Simulation summary

When conduction electrons in orthorhombic TlF (Pbcm, no. 57) is calculated with r2SCAN + SOC, the Seebeck coefficient S at T = 900 K and doping concentration 1e+18 cm⁻³ is -644 μV K⁻¹, the Seebeck coefficient S at T = 900 K and doping concentration 1e+19 cm⁻³ is -446 μV K⁻¹, the Seebeck coefficient S at T = 900 K and doping concentration 1e+20 cm⁻³ is -252 μV K⁻¹ and the Seebeck coefficient S at T = 900 K and doping concentration 1e+21 cm⁻³ is -92 μV K⁻¹.

We ran HSE06 + SOC on holes in Sr2NBr (R-3m) (remark: The holes are so heavy that they may hop rather than move in bands, which the calculation assumes) and found that its Seebeck coefficient S at T = 900 K and doping concentration 1e+18 cm⁻³ is 951 μV K⁻¹, its Seebeck coefficient S at T = 900 K and doping concentration 1e+19 cm⁻³ is 752 μV K⁻¹, its Seebeck coefficient S at T = 900 K and doping concentration 1e+20 cm⁻³ is 554 μV K⁻¹ and its Seebeck coefficient S at T = 900 K and doping concentration 1e+21 cm⁻³ is 355 μV K⁻¹.

We ran HSE06 + SOC on hole carriers in triclinic Bi$_{3}$SbO$_{7}$ (P$\bar{1}$, no. 2) and found that its Seebeck coefficient S at T = 900 K and doping concentration 1e+18 cm⁻³ is 776 μV K⁻¹, its Seebeck coefficient S at T = 900 K and doping concentration 1e+19 cm⁻³ is 578 μV K⁻¹, its Seebeck coefficient S at T = 900 K and doping concentration 1e+20 cm⁻³ is 379 μV K⁻¹ and its Seebeck coefficient S at T = 900 K and doping concentration 1e+21 cm⁻³ is 179 μV K⁻¹.

When hole carriers in cubic LiTaO$_{3}$ (P2$_{1}$3, no. 198) is calculated with r2SCAN + SOC, the Seebeck coefficient S at T = 900 K and doping concentration 1e+18 cm⁻³ is 892 μV K⁻¹, the Seebeck coefficient S at T = 900 K and doping concentration 1e+19 cm⁻³ is 694 μV K⁻¹, the Seebeck coefficient S at T = 900 K and doping concentration 1e+20 cm⁻³ is 495 μV K⁻¹ and the Seebeck coefficient S at T = 900 K and doping concentration 1e+21 cm⁻³ is 297 μV K⁻¹.